Q: What does r²SCAN give for tetragonal AcRu2Si2 (actinium ruthenium silicide) (I4/mmm, tetragonal)?
A: The colour CIELAB (L*) is 73, the colour CIELAB (a*) is -5, the colour CIELAB (b*) is 8 and the colour CIELAB (C*) is 9.

Q: What does r²SCAN give for tetragonal Pd7AuGe2 (palladium gold germanide) (I4/mmm, tetragonal)?
A: The colour CIELAB (L*) is 78, the colour CIELAB (a*) is 3, the colour CIELAB (b*) is 3 and the colour CIELAB (C*) is 4.

Q: What does r²SCAN give for ScTiS (P4/nmm)?
A: The colour CIELAB (L*) is 69, the colour CIELAB (a*) is 0.00, the colour CIELAB (b*) is -1 and the colour CIELAB (C*) is 1.

Task: estimate the r²SCAN result for hexagonal Ca5InAl5 intermetallic (P-6m2, hexagonal).
Answer: colour CIELAB (L*) 79, colour CIELAB (a*) 1, colour CIELAB (b*) 0.00 and colour CIELAB (C*) 2

Q: What does r²SCAN give for TbRu2Si2 (I4/mmm)?
A: The colour CIELAB (L*) is 74, the colour CIELAB (a*) is -3, the colour CIELAB (b*) is 8 and the colour CIELAB (C*) is 9.

Q: What does r²SCAN give for orthorhombic Sn3SbAs4 (Cmmm, orthorhombic)?
A: The colour CIELAB (L*) is 91, the colour CIELAB (a*) is 0.00, the colour CIELAB (b*) is -2 and the colour CIELAB (C*) is 2.

Q: What does r²SCAN give for Ir5Al6 (Immm)?
A: The colour CIELAB (L*) is 78, the colour CIELAB (a*) is -6, the colour CIELAB (b*) is 7 and the colour CIELAB (C*) is 10.

Q: What does r²SCAN give for Ca2Pd6Sb (C2/m)?
A: The colour CIELAB (L*) is 78, the colour CIELAB (a*) is 0.00, the colour CIELAB (b*) is 4 and the colour CIELAB (C*) is 4.

Task: estimate the r²SCAN result for orthorhombic MgTaIr2 intermetallic (Pmmm, orthorhombic).
Answer: colour CIELAB (L*) 75, colour CIELAB (a*) 2, colour CIELAB (b*) 0.00 and colour CIELAB (C*) 2

Task: estimate the r²SCAN result for monoclinic Ca3Ga3Si (calcium gallium silicide) (C2/m, monoclinic).
Answer: colour CIELAB (L*) 75, colour CIELAB (a*) 2, colour CIELAB (b*) -1 and colour CIELAB (C*) 2

Task: estimate the r²SCAN result for tetragonal La2AuGa7 intermetallic (P4mm, tetragonal).
Answer: colour CIELAB (L*) 82, colour CIELAB (a*) 2, colour CIELAB (b*) -1 and colour CIELAB (C*) 2

Q: What does r²SCAN give for trigonal BaSr3Mg8 intermetallic (P3m1, trigonal)?
A: The colour CIELAB (L*) is 85, the colour CIELAB (a*) is 7, the colour CIELAB (b*) is 4 and the colour CIELAB (C*) is 8.